A F(O) center in AgLa₃O₆ (P2/m) (site 2l at 0.5 0.25 0.5, in equilibrium with the phases into which the crystal would decompose) was studied in r2SCAN with HSE06 band edges (remark: further charges may be stable), where its energy of defect formation with the Fermi level at the gap centre equals -0.02 eV.